Simulation summary

rev-vdW-DF2 gives Sc2AlInSe6 [Cm] a cell parameter a of 19.05 Å, a b-axis lattice constant of 3.805 Å, a c lattice constant of 6.787 Å, a density ρ of 4.762 g/cm3, an avg. NN distance rNN of 2.601 Å and an interaxial angle β in the conventional cell of 90.29 degrees. PET-OMat-S (machine-learned potential) gives As2AuIn [P2/m] a formation enthalpy of -0.08 eV atom⁻¹. HSE06+D3 predicts that a 2D sheet of CeH2O6P2 [P-3m1] (3-layer stack) has a cleavage energy of 0.22 J m-2. r²SCAN+rVV10 predicts that C8H34Al2N6O16P4 [P-1] has a rate of change of the band gap with pressure of 142 meV/GPa, a calculated band-gap deformation potential dE_g/d ln V of -4.67 eV, a calculated dE_g^dir/d ln V of -4.66 eV and a hydrostatic bulk modulus of 33.0 GPa. r²SCAN+rVV10 gives Ca (111)/SrIn2P2 (0001) (remark: this method failed a lab check: work of separation) a work of interfacial separation of 2.39 J m-2. r²SCAN gives Sr4IrGa3 [Pmm2] a DOS at the Fermi level (SOC included) of 0.60 per eV per atom. r²SCAN predicts that AlLaNiPd [P-3m1] has an atomic volume of 19.7 A^3/atom. r²SCAN gives CsVAs2O7 [C2] (+3% biaxial strain in the (010) plane) a longest V bond length in the first coordination shell of 2.145 Å and an out-of-plane strain ε⊥ for the (010) orientation of -2.073 %.